Within HSE06 with independent particles, FeLaCaO4 (space group Cmc21) (wavelength: 193) is found to have an absorption coefficient at 193 nm on HSE06's bands of 48.88 per μm, an electronic permittivity by independent particles on HSE06's bands of 4.15 and a Abbe number on HSE06's bands of 25.8.